First-principles data

r2SCAN+U run on FeBiCaO4 (Pnma) finished: calculated band gap = 2.58 eV
optB88-vdW run on Nb3C2 (R3m), constrained to the Zr3C2 lattice finished: calculated band gap = 0.00 eV
DD-r2SCANH run on MgTl2SiTe4 (I-42m), +1.5% uniaxial strain along [100] finished: calculated band gap = 1.45 eV
DFT (LDA) run on CsSiTe3 (P-1) (remark: doubtful: it relaxed to a cell whose proportions differ from the given one's by over 8%) finished: calculated band gap = 1.04 eV